Simulation summary

With r²SCANh, we obtain for Ti$_{4}$Cu$_{3}$Li$_{2}$Na$_{3}$O$_{12}$ (space group C2/m) a net magnetic moment per f.u. of 0.00 μB.
Calculations on MoLiNaCl$_{6}$ (space group P$\bar{3}$1c) with r²SCAN+U yield a magnetic moment per formula unit of 2.00 μB.